DFT-r2SCAN predicts that Cu4Ni2Ca (I4/mmm, No. 139) has a resistivity times mean free path along worst axis of 17.5 ×10⁻¹⁶ Ω m².
r2SCAN with HSE06 band edges predicts that substitutional Ni on the Ga site (NiGa) in GaBi25O39 (P1, No. 1) (growth conditions most conducive to defect formation) has a formation energy with Fermi level in mid gap of 0.94 eV.